DFT results

crystal  symmetry  case  theory  remark  result
CsRbH₂I₄  I422  -  GGA-PBEsol  doubtful  electron effective mass m* 0.74 mₑ
BiTiRuO₆  P312  -  r²SCAN  -  net magnetization 0.00 μ_B/atom
Ge/Al0.375Ga0.625As on Al0.375Ga0.625As(110)  -  -  HSE06 with spin–orbit coupling  -  valence band offset of the first layer with respect to the second layer 0.845 eV; calculated energy gap of the first layer 0.700 eV; calculated energy gap of the second layer 1.805 eV
NiInCr₄Se₈  F4̄3m  -  r²SCAN  -  Ni phonon band center 144 1/cm; In phonon band center 131 1/cm; Cr phonon band center 217 1/cm; Se phonon band center 160 1/cm
Sr₈Ca₁₅CrSb₁₆  Cm  -  HSEsol  -  volume per atom 35.0 Å³/atom
Na₄MnCl₆F  I4̄m2  -  r²SCAN+U+rVV10  -  energy above the ground-state hull 128 meV atom⁻¹; calculated density 2.16 g/cm3
Sr₃NiO₅  P1̄  -  r²SCAN+U  -  calculated minimum direct band gap 1.61 eV
P-4m2 CdZnTe2(001) [zincblende (100)] on Fd-3m Ge(100)  -  -  r²SCAN+rVV10  -  interfacial work of separation 0.90 J m-2; shortest distance across the interface 2.38 angstrom; interface dipole (ID) -0.23 eV
Ba₃Al₂Zn  P4/mmm  -  HSE  -  bulk elastic modulus 22 GPa
Na₂SiTeO₆  R3  -  r²SCAN+rVV10  -  volume per atom 11.2 Å³/atom
SrCu₂O₄  I4₁/a  negative charge carriers (e⁻)  r²SCAN with spin–orbit coupling  The undoped crystal's own electrons and holes change the coefficient by 10 μV/K or more up to 10¹⁸ per cm³ at 600 K and up to 10¹⁹ at 900 K, and the second set's often at heavier doping and lower temperature too. Those values hang on the gap, and on giving electrons and holes the same relaxation time. r2SCAN usually makes a gap too narrow. HSE06 gives these bands a gap of 2.30 eV; The electrons are so heavy that they may hop rather than move in bands, which the calculation assumes  highest power factor normalised by the relaxation time at 300 K 8.7 ×10¹⁰ W/(m K² s); highest power factor normalised by the relaxation time at 600 K 14 ×10¹⁰ W/(m K² s); highest power factor normalised by the relaxation time at 900 K 16 ×10¹⁰ W/(m K² s)
Sr2ScGaO5  Ima2  Si on Ga's site  HSE  -  transition level ε(1-/1+) measured from the VBM 3.88 eV; transition level ε(1-/1+) measured down from the CBM 0.62 eV
Cs₄RbK₃F₈  R3̄m  -  r²SCAN  -  electron effective mass for density of states calculations 0.48 mₑ; CB effective density of states at 300 K 8.3e+18 cm^-3; energy separation to the next conduction band 0.13 eV; mh 5.1 mₑ; valence-band density-of-states effective mass 9.1 mₑ; hole effective density of states (Nv) at 300 K 6.9e+20 cm^-3
ordered Hf₀.₅Zr₀.₅O₂  Pc  substitutional yttrium on the hafnium site adjacent to hydrogen at an interstitial site (Y_Hf–Hᵢ), an ordered alloy  r²SCAN  -  metastable transition level ε(1-/0) measured from the VBM 4.52 eV; metastable transition level ε(2-/1-) measured from the VBM 1.87 eV
NiRh₂Pt  P4mm  -  r²SCAN  -  DOS at EF with SOC 1.20 per eV per atom; atomization energy per atom with SOC 5.08 eV/atom
Ta₂V₄Au₃C₃  C2/c  -  r²SCAN  -  ρ × λ (worst axis) 20.9 ×10⁻¹⁶ Ω m²
SrAgIn₂Ge  I4mm  -  rev-vdW-DF2  -  volume per atom 25.0 Å³/atom
Hf2MnCo5B2  P4/mbm  -  r²SCAN  -  Vzz at the Hf nucleus -9.72 ×10²¹ V/m²; electric field gradient asymmetry η at the hafnium nucleus 0.39; magnitude of CQ(Hf) 792 MHz; position of the highest-frequency peak in the hafnium NQR spectrum 167 MHz; Vzz at the Mn nucleus -1.43 ×10²¹ V/m²; electric field gradient asymmetry η at the manganese nucleus 0.00
Li₅Ag  C2/m  -  GGA-PBEsol  -  volume per atom 17.2 Å³/atom
CdSbP  C2  -  r²SCAN with spin–orbit coupling  The undoped crystal's own electrons and holes change the coefficient by 10 μV/K or more up to 10¹⁸ per cm³ at 600 K and up to 10¹⁹ at 900 K, and the second set's often at heavier doping and lower temperature too. Those values hang on the gap, and on giving electrons and holes the same relaxation time. r2SCAN usually makes a gap too narrow. HSE06 gives these bands a gap of 0.69 eV  intrinsic conductivity per relaxation time σ/τ at 300 K along the least conductive axis 5.5e-05 ×10¹⁸ per Ω m s; intrinsic conductivity per relaxation time σ/τ at 600 K along the least conductive axis 0.019 ×10¹⁸ per Ω m s; intrinsic conductivity per relaxation time σ/τ at 900 K along the least conductive axis 0.21 ×10¹⁸ per Ω m s
WMo₂Se₄S₂  P3m1  -  r²SCAN and r²SCAN+rVV10  signs depend on the cell's orientation  electronic contribution to the Pockels coefficient r33 -0.77 pm/V; electronic contribution to the Pockels coefficient r22 0.24 pm/V; electronic contribution to the Pockels coefficient r51 0.12 pm/V; electronic contribution to the Pockels coefficient r13 0.04 pm/V
Eu₂O₂(SO₄)  C2/c  -  GGA-PBEsol  -  lattice parameter a 13.559 angstrom; lattice parameter b 4.195 angstrom; c-axis length 8.131 angstrom; unit-cell angle β 107.83 °
Cu₂CdSnSSe₃  Cm  -  optPBE-vdW  -  volume per atom 24.9 Å³/atom
PrFeSi2  Cmcm  -  r²SCAN  -  E_form -0.57 eV/atom